Calculated properties

Compound & Space group & System & Functional & Lowest optical phonon frequency at Γ (imaginary shown as negative) [cm^-1] \\
\hline
Mg2Be2SSe3 & P3m1, No. 156 & - & r2SCAN & 41.16 \\
CaCuIn2 & Cmcm, No. 63 & at 2 GPa & PBEsol & 72.23 \\